At the r²SCAN level, C4H10Se [P1, triclinic] ((010) in-plane biaxial strain of +1.5%) shows a reciprocal of the direction-averaged inverse hole effective mass of 4.157 m_0.